{"formula": "C6H6NBr", "sg": "P21/m", "xc": "HSE06", "theoretical band gap [eV]": 4.79}